First-principles data

* Hf2CoAl8 [P4/mmm]: r²SCAN shear modulus 81 GPa, Young's modulus 199 GPa
* CaGaN (calcium gallium nitride) [P4/nmm]: r²SCAN shear modulus 57 GPa, Young's modulus 139 GPa
* AgCu2CoF8 (silver copper cobalt fluoride) [P1]: r2SCAN+U+rVV10 shear modulus 29.9 GPa, Young's modulus 78.2 GPa, Poisson ratio 0.31, density 5.26 g/cm³, hydrostatic bulk modulus 61.6 GPa, universal anisotropy index 1.2
* Y2PdAs2 (yttrium palladium arsenide) [P6_3mc]: r²SCAN shear modulus 44.0 GPa, Young's modulus 114 GPa, Poisson ratio 0.30, density 6.55 g/cm³, hydrostatic bulk modulus 88.9 GPa, universal anisotropy index 0.37
* GeS5Sc7 [Cmcm]: r²SCAN shear modulus 55 GPa, Young's modulus 139 GPa
* Y8Te (yttrium telluride) [P-62m]: r²SCAN shear modulus 28.0 GPa, Young's modulus 69.4 GPa, Poisson ratio 0.24, density 4.82 g/cm³, hydrostatic bulk modulus 44.5 GPa, universal anisotropy index 0.18
* YPdPb [P-62m]: r²SCAN shear modulus 40 GPa, Young's modulus 105 GPa
* Ag3AsO4 [R3c]: r²SCAN shear modulus 12.2 GPa, Young's modulus 34.8 GPa, Poisson ratio 0.43, density 6.63 g/cm³, hydrostatic bulk modulus 77.4 GPa, universal anisotropy index 0.70 [observed: Ag3AsO4 (P-43n): density 6.657 g/cm³ (298 K)]
* Ba4Sr2Gd2Co4O15 [Cc]: r2SCAN+U shear modulus 50 GPa, Young's modulus 129 GPa
* MgNiO2 (magnesium nickel oxide) [I4_1/amd]: r2SCAN+U shear modulus 122 GPa, Young's modulus 302 GPa, Poisson ratio 0.23, density 5.19 g/cm³, hydrostatic bulk modulus 189 GPa, universal anisotropy index 0.00
* SrNiAlSi2 [I-4m2]: r²SCAN shear modulus 63.6 GPa, Young's modulus 155 GPa, Poisson ratio 0.22, density 4.33 g/cm³, hydrostatic bulk modulus 92.6 GPa, universal anisotropy index 0.09
* Gd11Y5O24 (gadolinium yttrium oxide) [C2]: r²SCAN shear modulus 60.6 GPa, Young's modulus 159 GPa, Poisson ratio 0.31, density 6.86 g/cm³, hydrostatic bulk modulus 143 GPa, universal anisotropy index 0.11
* Na2CrO4 (sodium chromium oxide) [Cmcm]: r²SCAN shear modulus 22.1 GPa, Young's modulus 57.0 GPa, Poisson ratio 0.29, density 2.84 g/cm³, hydrostatic bulk modulus 43.7 GPa, universal anisotropy index 0.99 [observed: density 2.71 g/cm³ (orthorhombic)]
* YbPdIn2 intermetallic [Cmcm]: r²SCAN shear modulus 29.2 GPa, Young's modulus 77.4 GPa, Poisson ratio 0.33, density 9.48 g/cm³, hydrostatic bulk modulus 74.4 GPa, universal anisotropy index 0.94
* Sr2MoO4 (strontium molybdenum oxide) [Cmce]: r2SCAN+U+rVV10 shear modulus 55 GPa, Young's modulus 145 GPa
* Cu3ScSe3 (copper scandium selenide) [R-3]: r²SCAN shear modulus 33 GPa, Young's modulus 86 GPa
* MnSb2O6 [P321]: r2SCAN+U shear modulus 71.2 GPa, Young's modulus 186 GPa, Poisson ratio 0.31, density 6.13 g/cm³, hydrostatic bulk modulus 156 GPa, universal anisotropy index 0.17
* C3OSc8Se3 [R-3m]: r²SCAN shear modulus 80.5 GPa, Young's modulus 196 GPa, Poisson ratio 0.22, density 4.33 g/cm³, hydrostatic bulk modulus 115 GPa, universal anisotropy index 0.18
* GaP2S3Y6 [C2/m]: r²SCAN shear modulus 55.7 GPa, Young's modulus 137 GPa, Poisson ratio 0.23, density 4.66 g/cm³, hydrostatic bulk modulus 84.3 GPa, universal anisotropy index 0.61
* PbSi2SrTe6Tl2 [P-31c]: r2SCAN+rVV10 shear modulus 10 GPa, Young's modulus 27 GPa
* Cu3O16P4V [Pm]: r²SCAN shear modulus 44.5 GPa, Young's modulus 107 GPa, Poisson ratio 0.20, density 3.87 g/cm³, hydrostatic bulk modulus 58.1 GPa, universal anisotropy index 1.6
* La3Mg3Ni2 intermetallic [C2/m]: r²SCAN shear modulus 21 GPa, Young's modulus 54 GPa
* La3Ge5 [P-62m]: r²SCAN shear modulus 46 GPa, Young's modulus 113 GPa
* FrCoCl3 (francium cobalt chloride) [P6_3/mmc]: r2SCAN+U+rVV10 shear modulus 12.1 GPa, Young's modulus 30.7 GPa, Poisson ratio 0.27, density 4.72 g/cm³, hydrostatic bulk modulus 21.5 GPa, universal anisotropy index 0.72
* CaP2N4 [P21]: r²SCAN shear modulus 105 GPa, Young's modulus 254 GPa
* Li3BiO4 (lithium bismuth oxide) [P4_2/mnm]: r²SCAN shear modulus 60.7 GPa, Young's modulus 149 GPa, Poisson ratio 0.23, density 6.08 g/cm³, hydrostatic bulk modulus 88.6 GPa, universal anisotropy index 1.5
* Sr2PdPtZn intermetallic [Imm2]: r²SCAN shear modulus 28.0 GPa, Young's modulus 73.2 GPa, Poisson ratio 0.31, density 7.61 g/cm³, hydrostatic bulk modulus 62.3 GPa, universal anisotropy index 0.29
* Co7Al intermetallic [Fm-3m]: r²SCAN shear modulus 68 GPa
* Sc2Ta2C3N [R-3m]: r²SCAN shear modulus 198 GPa, Young's modulus 473 GPa
* CuScS2 (copper scandium sulfide) [P3m1]: r²SCAN shear modulus 41 GPa, Young's modulus 107 GPa
* Rb(H2SeO3)(HSeO3) [P212121]: r²SCAN shear modulus 10.6 GPa, Young's modulus 26.8 GPa, Poisson ratio 0.26, density 3.42 g/cm³, hydrostatic bulk modulus 18.4 GPa, universal anisotropy index 0.31
* Sc2CoIn8 intermetallic [P4/mmm]: r²SCAN shear modulus 34 GPa, Young's modulus 88 GPa